Computed values

Compound, Space group, Functional, Result
Mg2GaVO6, R3, r2SCAN shifted to the HSE06 gap, refractive index for 589 nm light polarised normal to the c axis 2.29; refractive index at 589 nm for light polarized along c 2.15
YMoO4, C2/c, r2SCAN+U shifted to the HSE06 gap, "589 nm index of refraction with vibration direction approximately normal to (100) 2.29; index of refraction at 7° to the b-axis for a wavelength of 589 nm 2.30; n (λ = 589 nm, E at 4° to c) 2.46"
SeIBr, Cm, r2SCAN+rVV10 shifted to the HSE06 gap, "n(589 nm) at 27° from the a axis 2.45; n (E ∥ b, λ = 589 nm) 2.89; n (λ = 589 nm, E at 31° to c) 3.67"
Cs4Pm3BiS8, R-3m, r2SCAN+rVV10 shifted to the HSE06 gap, refractive index for 589 nm light polarised normal to the c axis 2.47; refractive index at 589 nm for light polarized along c 2.32
C8H22I6N2Sn2, C2/c, r2SCAN+rVV10 shifted to the HSE06 gap, "n (E ∥ b, λ = 589 nm) 2.17; n(589 nm) at 5° from the a axis 2.25; index of refraction at 589 nm almost perpendicular to the ab-plane 2.36"
TlPbCrCl6, P312, r2SCAN+U+rVV10 shifted to the HSE06 gap, refractive index for 589 nm light polarised normal to the c axis 2.04; refractive index at 589 nm for light polarized along c 1.99
Tl4Mo5O17, P-1, r2SCAN shifted to the HSE06 gap, "index of refraction at 35° to the b-axis for a wavelength of 589 nm 2.25; n(589 nm) at 56° from the a axis 2.29; n (λ = 589 nm, E at 37° to c) 2.34"
RbNaCuBr4, P-1, r2SCAN+rVV10 shifted to the HSE06 gap, "n (λ = 589 nm, E at 26° to c) 1.66; index of refraction at 44° to the b-axis for a wavelength of 589 nm 1.91; 589 nm index of refraction with vibration direction approximately normal to (100) 2.86"
CaPdF6, R-3, r2SCAN shifted to the HSE06 gap, refractive index for 589 nm light polarised normal to the c axis 1.66; refractive index at 589 nm for light polarized along c 1.69
Na3Sr2NpS6, C2/m, r2SCAN+rVV10 shifted to the HSE06 gap, "n (λ = 589 nm, E at 32° to c) 2.38; n (E ∥ b, λ = 589 nm) 2.42; n(589 nm) at 12° from the a axis 2.55"
KAs4O6Cl, P6/mmm, r2SCAN+rVV10 shifted to the HSE06 gap, refractive index for 589 nm light polarised normal to the c axis 1.99; refractive index at 589 nm for light polarized along c 1.83
C12H10N2O, Pc, r2SCAN+rVV10 shifted to the HSE06 gap, "n (λ = 589 nm, E at 10° to c) 1.72; n(589 nm) at 27° from the a axis 1.98; n (E ∥ b, λ = 589 nm) 2.01"
BaTa2F12, P1, r2SCAN shifted to the HSE06 gap, "n (λ = 589 nm, E at 19° to c) 1.48; index of refraction at 31° to the b-axis for a wavelength of 589 nm 1.50; 589 nm index of refraction with vibration direction approximately normal to (100) 1.51"
C11H12ClO4P, P-1, r2SCAN+rVV10 shifted to the HSE06 gap, "n (λ = 589 nm, E at 11° to c) 1.56; n(589 nm) at 45° from the a axis 1.83; index of refraction at 44° to the b-axis for a wavelength of 589 nm 1.98"
Na4NiTeO6, P-1, r2SCAN+U shifted to the HSE06 gap, "principal refractive index at 589 nm approximately along b* 1.75; n (λ = 589 nm, E at 7° to c) 1.80; n(589 nm) at 8° from the a axis 1.81"
NiNF, P-3m1, r2SCAN+rVV10 shifted to the HSE06 gap, refractive index for 589 nm light polarised normal to the c axis 3.03; refractive index at 589 nm for light polarized along c 3.00
Cu2HgSiTeS3, Cm, r2SCAN shifted to the HSE06 gap, "n (E ∥ b, λ = 589 nm) 3.09; refractive index at 589 nm normal to the ab plane 3.11; n (E ∥ a, λ = 589 nm) 3.32"
NdO(NO3), Pcca, r2SCAN+rVV10 shifted to the HSE06 gap, "n (E ∥ a, λ = 589 nm) 1.86; n (E ∥ b, λ = 589 nm) 2.00; refractive index at 589 nm for light polarized along c 1.86"
La3CoGa2O9, P-3m1, r2SCAN+U shifted to the HSE06 gap, refractive index for 589 nm light polarised normal to the c axis 2.22; refractive index at 589 nm for light polarized along c 2.23
Cs2AsH, Cmcm, r2SCAN+rVV10 shifted to the HSE06 gap, "n (E ∥ a, λ = 589 nm) 2.49; n (E ∥ b, λ = 589 nm) 2.11; refractive index at 589 nm for light polarized along c 2.50"
Na2LaCeF8, I-4m2, r2SCAN+U shifted to the HSE06 gap, refractive index for 589 nm light polarised normal to the c axis 1.46; refractive index at 589 nm for light polarized along c 1.47
FrAmI3, Cmcm, r2SCAN+rVV10 shifted to the HSE06 gap, "n (E ∥ a, λ = 589 nm) 2.39; n (E ∥ b, λ = 589 nm) 2.04; refractive index at 589 nm for light polarized along c 2.11"
Cs2Zn3O4, Ibam, r2SCAN shifted to the HSE06 gap, "n (E ∥ a, λ = 589 nm) 1.93; n (E ∥ b, λ = 589 nm) 1.91; refractive index at 589 nm for light polarized along c 1.89"
NaPb2ICl4, C2/m, r2SCAN+rVV10 shifted to the HSE06 gap, "n (λ = 589 nm, E at 23° to c) 2.13; n (E ∥ b, λ = 589 nm) 2.36; n(589 nm) at 44° from the a axis 2.44"
MnAl2I4Br4, C2/m, r2SCAN+U+rVV10 shifted to the HSE06 gap, "n(589 nm) at 44° from the a axis 1.94; n (E ∥ b, λ = 589 nm) 2.00; n (λ = 589 nm, E at 39° to c) 2.03"
Cs2CdSnSe4, I-42m, r2SCAN+rVV10 shifted to the HSE06 gap, refractive index for 589 nm light polarised normal to the c axis 2.36; refractive index at 589 nm for light polarized along c 2.59
KTlAgBr6, C2, r2SCAN+rVV10 shifted to the HSE06 gap, "n(589 nm) at 34° from the a axis 1.94; n (E ∥ b, λ = 589 nm) 2.41; n (λ = 589 nm, E at 40° to c) 2.68"
RbSbSe2, P-1, r2SCAN+rVV10 shifted to the HSE06 gap, "n(589 nm) at 15° from the a axis 2.63; index of refraction at 23° to the b-axis for a wavelength of 589 nm 2.69; n (λ = 589 nm, E at 14° to c) 3.54"
Cs2PdPt3O6, R-3m, r2SCAN shifted to the HSE06 gap+SOC, refractive index for 589 nm light polarised normal to the c axis 2.35; refractive index at 589 nm for light polarized along c 2.09
BiCdSe2I, C2/m, r2SCAN+rVV10 shifted to the HSE06 gap, "n (λ = 589 nm, E at 39° to c) 3.33; n(589 nm) at 40° from the a axis 3.78; n (E ∥ b, λ = 589 nm) 3.86"
PuIrH3, P-1, r2SCAN shifted to the HSE06 gap, "n(589 nm) at 27° from the a axis 3.63; index of refraction at 41° to the b-axis for a wavelength of 589 nm 3.76; n (λ = 589 nm, E at 46° to c) 5.19"
La2Se2S, Cmc21, r2SCAN+rVV10 shifted to the HSE06 gap, "n (E ∥ a, λ = 589 nm) 2.93; n (E ∥ b, λ = 589 nm) 3.00; refractive index at 589 nm for light polarized along c 2.90"